First-principles data

Crystal & Space group & System & Method & Remark & Result \\
\hline
anorpiment (As2S3) & P-1 & electrons & HSE06 + spin-orbit coupling & - & Seebeck coefficient at 900 K (doping 1e+18 per cm³) -707 μV/K; Seebeck coefficient at 900 K (doping 1e+19 per cm³) -508 μV/K; Seebeck coefficient at 900 K (doping 1e+20 per cm³) -312 μV/K; Seebeck coefficient at 900 K (doping 1e+21 per cm³) -129 μV/K \\
CaMn5P3 & Cmcm & - & r²SCAN & - & magnetisation 0.26 T; spin polarisation at Fermi level 26 % \\
V4Mo3 & R-3 & - & r²SCAN & - & magnetic moment 0.00 μB/atom \\
Co2PtNiAlSi & I212121 & -1% biaxial strain in the (100) plane & HSE06 & - & volume 13.0 Å³/atom \\
RbNi(SeO4)2 & R-3 & - & HSE06 & - & calculated least direct gap 2.33 eV \\
ZnP2N4(02-21) surface & R-3, no. 148 & P termination above N, P and ZnN3 & r²SCAN & - & surface energy 2.41 J/m2 \\
SrCa2Ga & P4mm, no. 99 & - & r²SCAN & - & resistivity times mean free path, ρλ (in the basal plane) 21.11 10⁻¹⁶ Ω m²; resistivity times mean free path, ρλ (along c) 16.33 10⁻¹⁶ Ω m² \\
TiCrP & P-62m & - & r²SCAN & - & rms displacement along one axis at 298 K (Ti) 0.062 Å; rms displacement along one axis at 298 K (Cr) 0.055 Å; rms displacement along one axis at 298 K (P) 0.058 Å \\
Fd-3m C(111) on C2/c SrGeO3(10-1) & - & - & r²SCAN+rVV10 & - & shortest distance across 1.40 Å \\
Sn(SCN)F & Pnma & - & r²SCAN+rVV10 & - & elastic constant (C44) 9.3 GPa; elastic constant (C55) 11.6 GPa; elastic constant (C66) 8.2 GPa \\
P63/mmc BN(0001) on Fm-3m CaF2(111) & - & - & r²SCAN+rVV10 & - & work of separation 0.281 J/m²; shortest distance across 2.93 Å; interface dipole -0.247 eV \\
a-Si–Al–O–N (29 at.% Si, 8.7 at.% Al, 44.9 at.% O and 17.4 at.% N) & - & - & r²SCAN+rVV10 & a learned potential made the glass & density 2.698 g/cm³; Young's modulus 127.075 GPa; mean coordination of the cations 4.040; mean bond length 1.701 Å; formation energy -2.388 eV/atom \\